DFT results

crystal & space group & theory & remark & total magnetic moment [μB per formula unit] \\
\hline
Cu2CoSiO5 & C2/m & r2SCAN+U & - & 0.00 \\
NbCrCa₂O₆ & P2₁/c, monoclinic & r2SCAN meta-GGA & - & 0.00 \\
Lu4In2Se7 & P21/m & r2SCAN+rVV10 & - & 0.00 \\
Pd₃Au₄Fe₂ & C2/m, monoclinic & DFT (PBEsol) & another spin order may be lower & 7.02 \\
Cs2(ClO4)I & I-42m & r2SCAN meta-GGA & - & 0.00 \\
Si₂P₂H₇ & P-1, triclinic & r2SCAN meta-GGA & - & 0.00 \\
YSc2Ge6SbTe12 & C2/m & r2SCAN meta-GGA & - & 0.00 \\
Al₄GeO₇ & Pmn2₁, orthorhombic & r2SCAN meta-GGA & - & 0.00 \\
MnY₄N₅ & C2/m, monoclinic & r2SCAN meta-GGA & - & 0.00 \\
AlCr₂Ti₂C₃ MAX phase & - & EV93 & other calculations of this phase find no net moment & 2.30 \\
Ni₈CoFe₂Mn & P4mm, tetragonal & vdW-DF-cx & another spin order may be lower & 15.17 \\
CuAu2AsS4 & I-42m & HSE06 hybrid DFT & - & 0.00 \\
AlHf₂B₂ & P-6m2, hexagonal & r2SCAN meta-GGA & - & 0.00 \\
Cu2TcI6 & P21/c & r2SCAN meta-GGA & - & 0.00 \\
GaTi₆CsSi₉Te₂ & P-4m2, tetragonal & r2SCAN+rVV10 & - & 0.00 \\
In2S3 & R-3m & r2SCAN meta-GGA & - & 0.00 \\
Na₆O₉S₂ & Fm-3m, cubic & r2SCAN+rVV10 & - & 0.00 \\
CdV₂C & P-3m1, trigonal & r2SCAN meta-GGA & - & 0.00 \\
PaTe3 & P21/m & rev-vdW-DF2 & - & 0.00 \\
ZrSi₂ & Cmcm, orthorhombic & r2SCAN meta-GGA & - & 0.00 \\
AlSb₂Te₂Br₄ & P-1, triclinic & r2SCAN+rVV10 & - & 0.00 \\
Cr₂Si & P-3m1, trigonal & DFT (PBEsol) & doubtful & 1.90 \\
SnPbF₄ & P2₁/m, monoclinic & r2SCAN meta-GGA & - & 0.00 \\
Li4Ho3ScTe8 & R-3m & r2SCAN+rVV10 & 4f moments left out & 0.00 \\